Calculated properties

Compound; Space group; Case; lab value; Method; Remark; Result
Ta4Mn; I4/m; -; -; r2SCAN; -; "energy above hull 62 meV/atom; cohesive energy 7.01 eV/atom; states at Fermi level 0.79 per eV per atom; unenhanced Sommerfeld coefficient 9.30 mJ/(mol K²); density 15.61 g/cm³; formation energy with spin-orbit coupling -0.006 eV/atom"
BeCdSn₂P₄; I-4; -; -; PBEsol; -; "lowest optical phonon at the zone centre (negative if imaginary) 76.13 cm⁻¹; mean linear thermal expansion coefficient at 300 K 4.667 10⁻⁶/K; mean Grüneisen parameter at 300 K 0.616; heat capacity at constant pressure at 300 K 173.60 J/(mol K); entropy at 298.15 K 223.28 J/(mol K)"
MoMn₂Si; Fm-3m; -; -; LDA; -; "lowest optical phonon at the zone centre (negative if imaginary) 212.0 cm⁻¹; mean linear thermal expansion coefficient at 300 K 6.932 10⁻⁶/K; mean Grüneisen parameter at 300 K 1.962; heat capacity at constant pressure at 300 K 89.60 J/(mol K); entropy at 298.15 K 91.00 J/(mol K)"
RuNi₂Pt₂Pd; P4/mmm; biaxial ε∥ = +1%, (001) plane; -; PBEsol+DMFT; -; electronic heat capacity coefficient γ 34.482 mJ/(mol K²)
Li3PuBr8; C2/m; -; -; r²SCAN+rVV10; -; "energy above hull 93 meV/atom; cohesive energy 3.15 eV/atom; states at Fermi level 0.46 per eV per atom; unenhanced Sommerfeld coefficient 13.0 mJ/(mol K²); density 4.60 g/cm³; formation energy with spin-orbit coupling -1.451 eV/atom"
CrPd₁₅Zn₄; P4/mmm; -; -; r2SCAN; -; "energy above hull 35 meV/atom; cohesive energy 3.83 eV/atom; states at Fermi level 1.03 per eV per atom; unenhanced Sommerfeld coefficient 48.6 mJ/(mol K²); density 10.89 g/cm³"
CaLaY; P4/nmm; -; -; r2SCAN; -; "energy above hull 36 meV/atom; cohesive energy 3.34 eV/atom; states at Fermi level 1.08 per eV per atom; unenhanced Sommerfeld coefficient 7.65 mJ/(mol K²); density 3.87 g/cm³"
Pt₄Ge₅; Pmn2₁; -; -; PET-MAD, harmonic, on a structure that the potential relaxed and DFT didn't; -; "ratio of the lowest phonon gap's upper edge to its lower (1 if there is no gap) by a learned potential 1; zero-point energy by a learned potential 25.6 meV per atom; vibrational entropy at 298 K by a learned potential 346.5 J/(mol K)"
NiAg₃Al; Cm; -; -; PBEsol+DMFT; -; electronic heat capacity coefficient γ 15.670 mJ/(mol K²)
Pd₂NiSi₄; C2/m; uniaxial strain ∥ [100]: +1.6%, transverse dimensions constant; -; PBEsol+DMFT; -; electronic heat capacity coefficient γ 5.607 mJ/(mol K²)
tetragonal HgO; -; -; "HgO (Pnma): cohesive energy 401.32 kJ/mol (enthalpy of atomisation at 298.15 K); HgO (montroydite, Pnma): density 11.21 g/cm³ (298 K, X-ray density), formation enthalpy -21.7 kcal/mol (red form)"; r2SCAN; -; "energy above hull 163 meV/atom; cohesive energy 1.89 eV/atom; states at Fermi level 0.22 per eV per atom; unenhanced Sommerfeld coefficient 1.04 mJ/(mol K²); density 12.54 g/cm³; formation energy with spin-orbit coupling -0.223 eV/atom"
La₂YGaC; P4/mmm; -; -; r2SCAN; -; "energy above hull 85 meV/atom; cohesive energy 4.89 eV/atom; states at Fermi level 0.42 per eV per atom; unenhanced Sommerfeld coefficient 5.00 mJ/(mol K²); density 5.64 g/cm³"
CoSn; Pm-3m; cell parameters taken from CoAl; -; PBEsol+DMFT; -; electronic heat capacity coefficient γ 3.696 mJ/(mol K²)
Sr4Cu; I4/m; -; -; r2SCAN; -; "energy above hull 100 meV/atom; cohesive energy 2.15 eV/atom; states at Fermi level 0.88 per eV per atom; unenhanced Sommerfeld coefficient 10.40 mJ/(mol K²); density 3.18 g/cm³"
FeZn₃; Pm-3m; -; -; r2SCAN; -; "energy above hull 2 meV/atom; cohesive energy 2.29 eV/atom; states at Fermi level 0.35 per eV per atom; unenhanced Sommerfeld coefficient 3.28 mJ/(mol K²); density 8.04 g/cm³"
a-SnO₂–ZnO–Al₂O₃ (68.9 mol% SnO₂, 21.9 mol% ZnO, 9.3 mol% Al₂O₃); -; -; -; r²SCAN+rVV10; a learned potential made the glass; "vibrational entropy at 300 K 2.31 k_B per atom; zero-point energy 70.6 meV/atom"